{"formula": "ZnCdSe2", "sg": "Cm, no. 8", "xc": "r2SCAN+rVV10 and r2SCAN", "elastic constant C46 [GPa]": 6.7}